DFT results

Crystal & Space group & Case & Functional & Remark & Result \\
\hline
cubic LiMn$_2$Si & Fm$\bar{3}$m & - & r2SCAN meta-GGA & - & bulk modulus 70 GPa \\
MnTi4(PO4)6 & R-3 & (0001) surface, ending in Ti over 3 O, from the bulk band edges & r2SCAN+U & - & surface ionisation energy 8.29 eV \\
monoclinic Sn$_2$Si$_5$C & Pm & Al$_{\mathrm{C}}$, 1 out of 4 & HSE06 hybrid DFT & - & density of electronic states g(E) within roughly 0.4 eV on either side of the Fermi level 0.119 states/eV per atom \\
tetragonal HfSc$_3$Ge$_4$Sb$_4$ & I4mm & - & PET-OMAD-S (machine-learned potential) & - & V/N 20.6 Å3/atom \\
tetragonal RbIn$_4$Br$_5$ & I4/m & - & r2SCAN+rVV10 & - & distance between the nearest indium and bromine atoms 3.24 Å; distance between the nearest rubidium and bromine atoms 3.30 Å \\
tetragonal Y$_2$FeAuC & P4/mmm & - & r2SCAN meta-GGA & - & plasma energy ħω_p 3.06 eV; v$_F$,rms 4.35 ×10⁵ m/s; electrical resistivity times electron MFP 24.5 ×10⁻¹⁶ Ω m²; lowest plasma frequency ω$_p$ 2.97 eV; largest principal value of ω$_p$ 3.23 eV; ρ × λ (best axis) 24.3 ×10⁻¹⁶ Ω m² \\
monoclinic Ga$_2$TiO$_2$ & P2$_1$ & - & r2SCAN meta-GGA & - & ΔE$_f$ -1.79 eV/atom \\
triclinic In$_2$CrF$_6$ & P$\bar{1}$ & 300 K & r2SCAN+U & - & median heat-carrier MFP 5.7 nm; median speed of heat-carrying phonons 1.9 km/s; median lifetime of the phonons responsible for heat conduction 2.9 ps \\
orthorhombic KAlS$_2$ & Ama2 & - & DFT (PBEsol) & - & V/N 29.1 Å3/atom \\
hexagonal GdPt$_2$In & P6$_3$/mmc & - & r2SCAN meta-GGA & - & modulus of rigidity (G) 41.7 GPa; tensile modulus 113 GPa; negative ratio of transverse to axial strain 0.36; crystal density 13.4 g/cc; bulk modulus (K) 130 GPa; A$_U$ 0.14 \\
Ag5Zn2Sn & I4/mmm & - & r2SCAN meta-GGA & - & calculated bandgap energy 0.00 eV \\
rhombohedral Ba$_2$Pt$_6$GaGe & R$\bar{3}$m & - & r2SCAN meta-GGA & - & distance between the nearest platinum and germanium atoms 2.46 Å; distance between the nearest platinum and gallium atoms 2.54 Å; distance between the nearest barium and platinum atoms 3.26 Å \\
HgZn2PuO6 & P1 & - & r2SCAN meta-GGA & - & hull distance 91 meV per atom; E$_{coh}$ 4.09 eV/atom; crystal density 7.99 g/cc; DFT+SOC formation energy -1.766 eV/atom \\
tetragonal Fe$_2$NbIn & P4/mmm & - & r2SCAN + spin-orbit coupling & - & m$_L$(Fe) with spins along the a direction 0.049 μB \\
trigonal Au$_7$P$_{10}$I & P$\bar{3}$1m & electron transport & HSE06 + spin-orbit coupling & - & highest power factor normalised by the relaxation time at 300 K with a Seebeck coefficient of magnitude no less than 100 microvolts per K 3.1 ×10¹⁰ W/(m K² s); highest power factor normalised by the relaxation time at 600 K with a Seebeck coefficient of magnitude no less than 100 microvolts per K 8.1 ×10¹⁰ W/(m K² s); highest power factor normalised by the relaxation time at 900 K with a Seebeck coefficient of magnitude no less than 100 microvolts per K 28 ×10¹⁰ W/(m K² s) \\
monoclinic Ba$_3$Ta$_2$S$_8$ & P2/m & electron transport & r2SCAN + spin-orbit coupling & The undoped crystal's own electrons and holes change the coefficient by 10 μV/K or more up to 10¹⁸ per cm³ at 900 K, and the second set's often at heavier doping and lower temperature too. Those values hang on the gap, and on giving electrons and holes the same relaxation time. r2SCAN usually makes a gap too narrow. HSE06 gives these bands a gap of 1.36 eV & (PF/τ)_max (300 K) 2.8 ×10¹⁰ W/(m K² s); (PF/τ)_max (600 K) 6.5 ×10¹⁰ W/(m K² s); (PF/τ)_max (900 K) 8.9 ×10¹⁰ W/(m K² s) \\